First-principles data

At the DFT (r2SCAN) level, Y3Ni4Ge2Si2 (space group Immm) shows an imaginary dielectric function ε_2 (interband only) at 3 eV of 14 and an imaginary dielectric function ε_2 (interband only) at 5 eV of 9.2. According to DFT (r2SCAN), LaPt2Zn (space group Pmmn) has an imaginary dielectric function ε_2 (interband only) at 0.5 eV of 27, an imaginary dielectric function ε_2 (interband only) at 0.75 eV of 24, an imaginary dielectric function ε_2 (interband only) at 1 eV of 22, an imaginary dielectric function ε_2 (interband only) at 1.25 eV of 25, an imaginary dielectric function ε_2 (interband only) at 1.5 eV of 30 and an imaginary dielectric function ε_2 (interband only) at 2 eV of 20. At the DFT (r2SCAN) level, MgPdAuZn (space group Pmmm) shows an imaginary dielectric function ε_2 (interband only) at 3 eV of 6.2 and an imaginary dielectric function ε_2 (interband only) at 5 eV of 4.2. At the DFT (r2SCAN) level, Rh2GeBi (space group Pmc21) shows an imaginary dielectric function ε_2 (interband only) at 3 eV of 16 and an imaginary dielectric function ε_2 (interband only) at 5 eV of 12. According to DFT (r2SCAN), Ru2ZnSb (space group Fm-3m) has an imaginary dielectric function ε_2 (interband only) at 0.5 eV of 20, an imaginary dielectric function ε_2 (interband only) at 0.75 eV of 7.8, an imaginary dielectric function ε_2 (interband only) at 1 eV of 4.0, an imaginary dielectric function ε_2 (interband only) at 1.25 eV of 3.8, an imaginary dielectric function ε_2 (interband only) at 1.5 eV of 5.5 and an imaginary dielectric function ε_2 (interband only) at 2 eV of 15. According to DFT (r2SCAN), SrAlGe (space group P-6m2) has an imaginary dielectric function ε_2 (interband only) at 0.5 eV of 0.00, an imaginary dielectric function ε_2 (interband only) at 0.75 eV of 0.85, an imaginary dielectric function ε_2 (interband only) at 1 eV of 20, an imaginary dielectric function ε_2 (interband only) at 1.25 eV of 10, an imaginary dielectric function ε_2 (interband only) at 1.5 eV of 5.9 and an imaginary dielectric function ε_2 (interband only) at 2 eV of 6.7. At the DFT (r2SCAN) level, Ag6InSb (space group P4/mmm) shows an imaginary dielectric function ε_2 (interband only) at 0.5 eV of 121, an imaginary dielectric function ε_2 (interband only) at 0.75 eV of 68, an imaginary dielectric function ε_2 (interband only) at 1 eV of 28, an imaginary dielectric function ε_2 (interband only) at 1.25 eV of 17, an imaginary dielectric function ε_2 (interband only) at 1.5 eV of 14 and an imaginary dielectric function ε_2 (interband only) at 2 eV of 13. At the DFT (r2SCAN) level, CaZrIr4 (space group F-43m) shows an imaginary dielectric function ε_2 (interband only) at 0.5 eV of 109, an imaginary dielectric function ε_2 (interband only) at 0.75 eV of 79, an imaginary dielectric function ε_2 (interband only) at 1 eV of 74, an imaginary dielectric function ε_2 (interband only) at 1.25 eV of 49, an imaginary dielectric function ε_2 (interband only) at 1.5 eV of 44 and an imaginary dielectric function ε_2 (interband only) at 2 eV of 48. According to DFT (r2SCAN), Ca5Pd2In (space group I4/mcm) has an imaginary dielectric function ε_2 (interband only) at 3 eV of 4.3 and an imaginary dielectric function ε_2 (interband only) at 5 eV of 4.2. At the r2SCAN+rVV10 level, Ba2AgBi2 (space group C2/m) shows an imaginary dielectric function ε_2 (interband only) at 3 eV of 10 and an imaginary dielectric function ε_2 (interband only) at 5 eV of 5.6. According to DFT (r2SCAN), Pt2RhGa (space group Fmmm) has an imaginary dielectric function ε_2 (interband only) at 3 eV of 15 and an imaginary dielectric function ε_2 (interband only) at 5 eV of 7.3. At the DFT (r2SCAN) level, MnCo2NiGa4 (space group R-3m) shows an imaginary dielectric function ε_2 (interband only) at 0.5 eV of 23, an imaginary dielectric function ε_2 (interband only) at 0.75 eV of 19, an imaginary dielectric function ε_2 (interband only) at 1 eV of 21, an imaginary dielectric function ε_2 (interband only) at 1.25 eV of 19, an imaginary dielectric function ε_2 (interband only) at 1.5 eV of 14 and an imaginary dielectric function ε_2 (interband only) at 2 eV of 13.